DFT results

DFT-r2SCAN gives rhombohedral TlSbSe2 (R3m) a magnetic moment per atom of 0.00 μB/atom.
DFT-r2SCAN gives orthorhombic AcGaGeO5 (Pbam) a magnetic moment per atom of 0.00 μB/atom.